Simulation summary

HSE predicts that CdIn2CrCl6 in I4/m has a calculated minimum direct band gap of 2.88 eV. GW (G0W0@r2SCAN) predicts that monoclinic Ag₃Sc(PO₄)₂ in C2/m, #12 has a calculated minimum direct band gap of 3.99 eV, a QP renormalization factor Z_VBM of 0.77, a renormalisation factor Z at the conduction-band minimum of 0.82, a calculated band gap with SOC of 3.84 eV and a calculated lowest direct bandgap including spin-orbit interaction of 3.95 eV. HSE gives orthorhombic Bi₂GeO₅ in Pnma, #62 a calculated minimum direct band gap of 4.17 eV, a calculated band gap with SOC of 3.24 eV and a calculated lowest direct bandgap including spin-orbit interaction of 3.82 eV. Experiment gives Bi2GeO5 (orthorhombic, Cmc21) an optical gap of 3.35 eV (powder, nanostructure, from absorption edge near 370 nm, nanosheet microflowers, UV-vis diffuse reflectance). HSE gives tetragonal Na₂CrPN₄ in I4̄, #82 a calculated minimum direct band gap of 1.67 eV. HSE gives triclinic C₈H₁₂IN₃ in P1̄, #2 a calculated minimum direct band gap of 4.52 eV, a calculated band gap with SOC of 4.22 eV and a calculated lowest direct bandgap including spin-orbit interaction of 4.27 eV. HSE gives C20H16N14Ni in P-1 a calculated minimum direct band gap of 3.62 eV. r2SCAN+U gives CaNiNpO6 in C2/c a calculated minimum direct band gap of 1.10 eV and a calculated band gap with SOC of 0.91 eV. r2SCAN+U predicts that rhombohedral CuCoO₃ in R3̄, #148 has a calculated minimum direct band gap of 1.19 eV.